DFT results

With r2SCAN meta-GGA, we obtain for TeSe₃O₁₂ (space group P2) (shear strain of +3% between the [001] and [010] directions) a frequency of the lowest Γ-point optical mode (negative values denote imaginary frequencies) of 77.15 cm⁻¹, a one-third of the trace of the high-frequency dielectric tensor of 4.468 and a directionally averaged long-wavelength refractive index of 2.114.
Calculations on CaPtAl₂ (space group R3m) with PET-OMat-S (machine-learned potential) yield a frequency of the lowest Γ-point optical mode (negative values denote imaginary frequencies) of 118.6 cm⁻¹.
With rVV10, we obtain for Pb₂NH (space group P3̄m1) a frequency of the lowest Γ-point optical mode (negative values denote imaginary frequencies) of -201.8 cm⁻¹.
Calculations on AuSnSb (space group P3m1) with DFT (PBEsol) yield a frequency of the lowest Γ-point optical mode (negative values denote imaginary frequencies) of 93.57 cm⁻¹.
Calculations on gallium niobate (GaNbO₄) (space group I4̄) with MACE-MPA-0+D3(BJ) (machine-learned potential) yield a frequency of the lowest Γ-point optical mode (negative values denote imaginary frequencies) of 84.76 cm⁻¹.
Calculations on Li₂ScTlS₂Se₂ (space group P1) (uniaxial ε_[010] = -2.25%, ε_⊥ = 0) with HSE06 hybrid DFT yield a frequency of the lowest Γ-point optical mode (negative values denote imaginary frequencies) of 64.49 cm⁻¹.
With BEEF-vdW, we obtain for Rb₂CdF₂Br₂ (space group I4/mmm) (constrained to the Rb₂CdF₂Cl₂ lattice) a frequency of the lowest Γ-point optical mode (negative values denote imaginary frequencies) of 46.12 cm⁻¹.
Calculations on GeV₂C₂Sn (space group P3m1) with PET-OMat-S (machine-learned potential) yield a frequency of the lowest Γ-point optical mode (negative values denote imaginary frequencies) of -26.23 cm⁻¹.